{"compound": "monoclinic intermetallic Ta2AgPdAl2", "space_group": "C2/m", "method": "EAM (force field)", "remark": "doubtful: it relaxed to a cell whose proportions differ from the given one's by over 8%", "cell volume [Å³]": 204.9, "number of atoms in the cell": 12}
{"compound": "ZrMn6Ge6", "space_group": "Immm", "method": "r2SCAN", "cell volume [Å³]": 370.0, "number of atoms in the cell": 26}
{"compound": "LiH4PCO3", "space_group": "P21/c", "method": "r2SCAN+D3(BJ)", "unit cell volume (40 atoms) [Å³]": 385.2}
{"compound": "SnCdZn2O4", "space_group": "P3m1", "method": "PET-OMat-S (machine-learned potential)", "cell volume V [Å³]": 120.8, "number of atoms in the cell": 8, "volume per atom [Å³]": 15.10}
{"compound": "tetragonal strontium lanthanum selenide SrLa2Se4", "space_group": "I-42d", "method": "HSE06", "conventional cell volume (Z = 4) [Å³]": 762.2, "volume per atom [Å³]": 27.22}
{"compound": "cubic MoF6", "space_group": "Im-3m", "method": "r2SCAN+rVV10", "unit cell volume [Å³]": 245.6, "number of formula units Z": 2, "volume per atom [Å³]": 17.54}
{"compound": "KCaAs", "space_group": "P4/nmm", "method": "MACE-MPA-0 (machine-learned potential)", "unit cell volume (Z = 2) [Å³]": 198.1}
{"compound": "Sc3HfC2", "space_group": "P-3m1", "method": "LDA", "unit-cell volume [Å³]": 386.4, "number of formula units Z": 4, "volume per atom [Å³]": 16.10}
{"compound": "orthorhombic intermetallic W5Ta2Mo2", "space_group": "Immm", "method": "r2SCAN", "volume of the unit cell (Z = 2) [Å³]": 293.3, "volume per atom [Å³]": 16.29}
{"compound": "In2O3", "space_group": "Pbcn", "method": "HSE06", "unit cell volume [Å³]": 245.4, "number of atoms in the cell": 20, "volume per atom [Å³]": 12.27}
{"compound": "tetragonal O2S", "space_group": "I41/amd", "method": "r2SCAN+D3(BJ)", "cell volume (12 atoms) [Å³]": 128.9}
{"compound": "FeCu4S4", "space_group": "I-42m", "method": "PBEsol", "volume of the conventional unit cell [Å³]": 288.6, "number of atoms in the cell": 18}
{"compound": "monoclinic H4KN2Na", "space_group": "Pm", "method": "LDA", "unit cell volume [Å³]": 85.05, "number of formula units Z": 1, "volume per atom [Å³]": 10.63}
{"compound": "rhombohedral Pb4S4SeSr4Te3", "space_group": "R3m", "method": "HSE06", "cell volume V (hexagonal axes) [Å³]": 1482, "number of formula units Z": 3, "volume per atom [Å³]": 30.88}
{"compound": "Na2CeYO4", "space_group": "P2/m", "method": "r2SCAN+U", "conventional cell volume [Å³]": 117.4, "number of formula units Z": 1, "volume per atom [Å³]": 14.68}
{"compound": "monoclinic Cd5SSe3Te", "space_group": "Cm", "method": "PET-MAD-S 1.6 (machine-learned potential)", "unit cell volume [Å³]": 470.0, "number of formula units Z": 2}
{"compound": "hexagonal hafnium nickel antimonide HfNi2Sb", "space_group": "P63/mmc", "method": "PBE", "volume of the conventional unit cell (8 atoms) [Å³]": 127.3}
{"compound": "rhombohedral indium germanide In3Ge2", "space_group": "R-3m", "method": "LDA", "cell volume (hexagonal axes, Z = 3) [Å³]": 333.9}
{"compound": "cubic rubidium potassium chromium fluoride Rb2KCrF6", "space_group": "Fm-3m", "method": "SevenNet-l3i5 (machine-learned potential)", "volume of the unit cell (Z = 4) [Å³]": 729.5, "volume per atom [Å³]": 18.24}
{"compound": "In4Ga4As3Sb5", "space_group": "Pmm2", "method": "PBEsol", "unit-cell volume (16 atoms) [Å³]": 466.8}
{"compound": "Ti4CdC2P", "space_group": "P-6m2", "method": "BLYP", "unit cell volume (8 atoms) [Å³]": 116.4, "volume per atom [Å³]": 14.54}
{"compound": "monoclinic Cd2PSb3Sn2", "space_group": "C2", "method": "r2SCAN+rVV10", "cell volume V [Å³]": 509.1, "number of formula units Z": 2, "volume per atom [Å³]": 31.82}
{"compound": "orthorhombic copper titanium telluride Cu2TiTe3", "space_group": "Pmmn", "method": "r2SCANh", "unit cell volume [Å³]": 328.3, "number of atoms in the cell": 12, "volume per atom [Å³]": 27.36}
{"compound": "tetragonal intermetallic CaGa2Sn", "space_group": "P4/mmm", "method": "PET-MAD-S 1.6 (machine-learned potential)", "unit cell volume (Z = 1) [Å³]": 88.78}